Calculated properties

Calculations on MgSO3 (magnesium sulfite) (P2_1/c) with DFT (r2SCAN) yield an electron density-of-states effective mass of 2.4 m₀, an electron effective density of states (Nc) at 300 K of 9.1e+19 cm⁻³, an E_CB2 − E_CB1 of 0.00 eV, a hole effective mass of 5.5 m₀, a hole density-of-states effective mass of 10 m₀ and an effective density of states for holes at T = 300 K of 8e+20 cm⁻³.

Calculations on the (010) surface of Ba3NF3 (P21/m) (8.0 Å film) with hybrid DFT (HSE06) yield a surface energy of 0.5 J/m².